{"formula": "Ru2TaZrSi2", "sg": "Pm", "xc": "r²SCAN", "Si 3p orbital occupancy per atom": 2.9, "Si 3p-band center vs. EF (occupied states) [eV]": -3.95}
{"formula": "MnNiRhTa", "sg": "I-4m2", "xc": "GGA-PBEsol", "remark": "not the ground state", "volume per atom [Å³ per atom]": 13.2}
{"formula": "Pd4Ni3Mo", "sg": "P-4m2", "xc": "r²SCAN", "electronic DOS in a window of about ±0.4 eV centered on the Fermi energy [states/eV per atom]": 1.193}
{"formula": "AgScLa", "sg": "P4/nmm", "xc": "r²SCAN", "Bader volume averaged over La sites [Å^3]": 29.3, "Bader volume averaged over Sc sites [Å^3]": 14.0, "Bader volume averaged over Ag sites [Å^3]": 38.3}
{"formula": "Ruddlesden–Popper Sn2Ba3O7", "case": "Al_Sn", "xc": "r²SCAN with HSE06 band edges", "remark": "further charges may be stable", "acceptor level (0/1−) above Ev [eV]": 1.25, "acceptor level (0/1−) below Ec [eV]": 2.29}
{"formula": "InZn2Au2Ba", "sg": "P-3m1", "xc": "r²SCAN", "nearest-neighbour Au–Zn distance [angstrom]": 2.61, "nearest-neighbour Zn–In distance [angstrom]": 2.99, "nearest-neighbour Ba–Au distance [angstrom]": 3.56}
{"formula": "UMnNaSe4", "sg": "Imma", "xc": "r²SCAN+rVV10", "saturation magnetisation μ_0M_s [T]": 0.39, "degree of spin polarisation at the Fermi energy [%]": 100}
{"formula": "HfGeSe", "sg": "P4/nmm", "xc": "PET-MAD-S 1.6 (machine-learned potential)", "formation energy [eV/atom]": -1.05}
{"formula": "PtTiSi", "sg": "P21/m", "xc": "r²SCAN", "calculated Eg^SOC [eV]": 0.00}
{"formula": "Cu2SiTe3", "sg": "Fdd2", "xc": "r²SCAN+rVV10", "calculated min. direct gap (incl. SOC) [eV]": 0.21}
{"formula": "Ba4CaSe3S2", "sg": "Cm", "xc": "r²SCAN+SOC", "calculated Eg^dir [eV]": 2.498}
{"formula": "W2SnO8(100) slab", "sg": "P2/c", "xc": "r²SCAN", "surface formation energy [J/m2]": 0.45}
{"formula": "ZrNaRb2OF5", "sg": "I4mm", "xc": "r²SCAN", "mh* (ab plane) [mₑ]": 4.8, "hole eff. mass (c direction) [mₑ]": 13}
{"formula": "Ag4Au3Ga", "sg": "Immm", "xc": "r²SCAN", "CIELAB lightness L*": 94, "a*": -5, "b* (CIELAB color)": 16, "chroma in the CIE L*a*b* colour space": 17}
{"formula": "InZnAgTe3(021) slab", "sg": "C2221", "xc": "r²SCAN", "surface formation energy [J/m2]": 0.34}
{"formula": "Zn3Au8Cu2", "sg": "Cmmm", "xc": "r²SCAN", "⟨ε2^inter⟩ (800–2500 nm)": 39}
{"formula": "fcc Al(100)/ferroelectric orthorhombic HfO2(100) interface, fit 2", "measured": "Al on HfO2: Schottky barrier for electrons = 2.3 eV (film, zero-field, Al/HfO2/SiO2/Si stack, internal photoemission)", "xc": "r²SCAN+rVV10 with HSE06 band edges", "remark": "this method failed a lab check: a barrier's change between two metals on one substrate", "electron injection barrier [eV]": 1.11, "hole injection barrier [eV]": 4.93}
{"formula": "Pt3Pd4Cr", "sg": "Immm", "xc": "r²SCAN", "largest sphere-integrated spin magnetisation [μ_B]": 3.11}
{"formula": "NiYBC", "sg": "P4/nmm", "xc": "r²SCAN with spin–orbit coupling", "remark": "The undoped crystal's own electrons and holes change the coefficient by 10 μV/K or more up to 10²¹ per cm³ at 300 K, up to 10²¹ at 600 K and up to 10²¹ at 900 K, and the second set's often at heavier doping and lower temperature too. Those values, of which some even have their sign reversed, hang on the overlap, and on giving electrons and holes the same relaxation time. r2SCAN can close a real gap. HSE06 gives these bands no gap", "Seebeck coefficient Sa of the undoped material at 300 K [uV/K]": -4, "Seebeck coefficient Sa of the undoped material at 600 K [uV/K]": -7, "Seebeck coefficient Sa of the undoped material at 900 K [uV/K]": -11, "Sc (undoped, 300 K) [uV/K]": -7, "Sc (undoped, 600 K) [uV/K]": -12, "Sc (undoped, 900 K) [uV/K]": -18}
{"formula": "Sb3SeS3", "sg": "P-1", "xc": "r²SCAN+rVV10", "Sb 5s orbital occupancy per atom": 1.8, "Sb 5s-band center vs. EF (occupied states) [eV]": -9.07, "Sb 5p orbital occupancy per atom": 2.5, "Se 4p orbital occupancy per atom": 4.4, "Se 4p-band center vs. EF (occupied states) [eV]": -2.82, "S 3p orbital occupancy per atom": 4.6}
{"formula": "HoSI", "sg": "Pmmn", "xc": "r²SCAN+rVV10 shifted to the HSE06 gap", "refractive index n along [100] at λ = 589 nm": 2.35, "real part of the refractive index for E ∥ b at 589 nm": 2.27, "c-axis refractive index at 589 nm": 2.23}
{"formula": "Zn3Hg2Se4Te", "sg": "R3m", "case": "(0001) plane strained biaxially by +1%, remaining dimensions unchanged", "xc": "r²SCAN", "frequency of the lowest Γ-point optical mode (negative values denote imaginary frequencies) [cm-1]": 18.16}
{"formula": "Ga2Ni5Mn", "sg": "I4/mmm", "xc": "r²SCAN", "net spin moment [μB per atom]": 0.00}
{"formula": "NbLuO4", "sg": "P2/c", "case": "Zr_Lu", "xc": "r²SCAN with HSE06 band edges", "remark": "further charges may be stable", "0–0 transition energy for hole capture starting from charge state 0 [eV]": 4.07, "lattice relaxation energy for hole capture by the 0 charge state [eV]": 0.78, "⟨ħω⟩ (h⁺ capture, initial q = 0) [meV]": 79, "S (Huang–Rhys, lower bound) for h⁺ capture at q = 0": 9.9, "classical energy barrier for hole capture by multiphonon emission at charge 0 [eV]": 3.45, "peak emission energy Eem for hole capture at charge 0 (if radiative) [eV]": 3.29}
{"formula": "Ru3Ta", "sg": "I4/mmm", "xc": "r²SCAN", "imaginary dielectric function ε2 (interband only) at 3 eV": 27, "imaginary dielectric function ε2 (interband only) at 5 eV": 13}
{"formula": "L12 InMg3(221) slab", "sg": "Pm-3m", "xc": "r²SCAN", "WF [eV]": 3.78}
{"formula": "CoCaP", "sg": "C2/m", "xc": "r²SCAN", "absolute value of the nuclear quadrupole coupling constant of cobalt [MHz]": 34.4, "maximum cobalt nuclear quadrupole resonance (NQR) frequency [MHz]": 7.16, "EFG Vzz (P) [×10²¹ V/m²]": 6.37, "quadrupole asymmetry parameter for phosphorus": 0.53}
{"formula": "CaLa5Si12ON21", "sg": "Cm", "xc": "HSE", "calculated bandgap energy [eV]": 4.38}
{"formula": "Zr6GaN4", "sg": "Cmcm", "xc": "r²SCAN", "CIELAB lightness L*": 77, "a*": 4, "b* (CIELAB color)": 1, "chroma in the CIE L*a*b* colour space": 4}
{"formula": "KNiCl3", "sg": "P63cm", "case": "(11-20) surface, ending in KCl over 2 Cl", "xc": "r²SCAN+U", "calculated surface electronic gap [eV]": 3.41}
{"formula": "Zn7AgY2", "sg": "P-4m2", "xc": "r²SCAN", "shortest Zn–Zn bond length [angstrom]": 2.40, "nearest-neighbour Ag–Zn distance [angstrom]": 2.57, "nearest-neighbour Y–Zn distance [angstrom]": 3.14}
{"formula": "Hg2KCs3H8", "sg": "P-3m1", "xc": "r²SCAN", "electron DOS mass mde [mₑ]": 0.59, "300 K effective density of conduction-band states NC [cm^-3]": 1.2e+19, "energy distance from the lowest conduction band to the next [eV]": 0.82, "effective mass (holes) [mₑ]": 1.6, "density of states effective mass of holes [mₑ]": 2.4, "valence-band effective DOS at 300 K [cm^-3]": 9.2e+19}